DFT results

Ir₃NpCa₂ (R3̄m); r2SCAN meta-GGA; ΔE_hull 0.0 meV per atom; cohesion energy 5.58 eV/atom; N(EF) 0.73 per eV per atom; bare electronic specific heat coefficient γ 10.38 mJ/(mol K²); mass density 12.52 g cm⁻³; formation energy per atom including spin-orbit coupling -0.578 eV/atom
half-Heusler MnCoTe; r2SCAN meta-GGA; ΔE_hull 257 meV per atom; cohesion energy 3.56 eV/atom; N(EF) 0.41 per eV per atom; bare electronic specific heat coefficient γ 2.94 mJ/(mol K²); mass density 8.03 g cm⁻³; formation energy per atom including spin-orbit coupling -0.138 eV/atom
NbO2 (Pbca); r2SCAN meta-GGA; ΔE_hull 53 meV per atom; cohesion energy 6.78 eV/atom; N(EF) 0.11 per eV per atom; bare electronic specific heat coefficient γ 0.81 mJ/(mol K²); mass density 6.33 g cm⁻³; vs experiment: NbO2 (tetragonal, I41/a): cohesive energy 6.9272 eV per atom (0 K), density 5.9 g/cm³ (theoretical density)
Pt₂Mg₂Ca (P4/mbm); r2SCAN meta-GGA; ΔE_hull 76 meV per atom; cohesion energy 4.19 eV/atom; N(EF) 0.35 per eV per atom; bare electronic specific heat coefficient γ 4.10 mJ/(mol K²); mass density 8.76 g cm⁻³; formation energy per atom including spin-orbit coupling -0.785 eV/atom
MnAgNaTe₃ (P2₁/m); r²SCAN+rVV10; ΔE_hull 61 meV per atom; cohesion energy 3.01 eV/atom; N(EF) 0.32 per eV per atom; bare electronic specific heat coefficient γ 4.56 mJ/(mol K²); mass density 6.03 g cm⁻³; formation energy per atom including spin-orbit coupling -0.463 eV/atom
AgHf (P4/nmm); r2SCAN meta-GGA; ΔE_hull 0.0 meV per atom; cohesion energy 4.73 eV/atom; N(EF) 0.53 per eV per atom; bare electronic specific heat coefficient γ 2.52 mJ/(mol K²); mass density 12.31 g cm⁻³; formation energy per atom including spin-orbit coupling -0.111 eV/atom
PtVTi₂ (P4/mmm); r2SCAN meta-GGA; ΔE_hull 54 meV per atom; cohesion energy 5.52 eV/atom; N(EF) 0.69 per eV per atom; bare electronic specific heat coefficient γ 6.48 mJ/(mol K²); mass density 9.23 g cm⁻³; formation energy per atom including spin-orbit coupling -0.582 eV/atom
SnAg₂Se₂ (C2/c); r²SCAN+rVV10; ΔE_hull 164 meV per atom; cohesion energy 3.16 eV/atom; N(EF) 0.02 per eV per atom; bare electronic specific heat coefficient γ 0.25 mJ/(mol K²); mass density 6.68 g cm⁻³; formation energy per atom including spin-orbit coupling -0.116 eV/atom
Pt₅ScSi (P4/mmm); r2SCAN meta-GGA; ΔE_hull 0.0 meV per atom; cohesion energy 6.32 eV/atom; N(EF) 0.31 per eV per atom; bare electronic specific heat coefficient γ 5.11 mJ/(mol K²); mass density 15.89 g cm⁻³; formation energy per atom including spin-orbit coupling -0.976 eV/atom
PtPd₂Ta (I4/mmm); r2SCAN meta-GGA; ΔE_hull 26 meV per atom; cohesion energy 6.05 eV/atom; N(EF) 0.37 per eV per atom; bare electronic specific heat coefficient γ 3.48 mJ/(mol K²); mass density 15.94 g cm⁻³; formation energy per atom including spin-orbit coupling -0.579 eV/atom
Cs8PaO6 (R-3); r²SCAN+rVV10; ΔE_hull 0.0 meV per atom; cohesion energy 3.95 eV/atom; N(EF) 0.13 per eV per atom; bare electronic specific heat coefficient γ 4.7 mJ/(mol K²); mass density 4.43 g cm⁻³; formation energy per atom including spin-orbit coupling -1.944 eV/atom
Hf5ZrRu4 (P4/mmm); r2SCAN meta-GGA; ΔE_hull 23 meV per atom; cohesion energy 6.94 eV/atom; N(EF) 0.38 per eV per atom; bare electronic specific heat coefficient γ 8.9 mJ/(mol K²); mass density 12.84 g cm⁻³; formation energy per atom including spin-orbit coupling -0.682 eV/atom